DFT results

Compound; Space group; Method; Total magnetic moment per atom [Bohr magnetons per atom]
Mo₂V₁₃; No. 2; r²SCAN; 0.08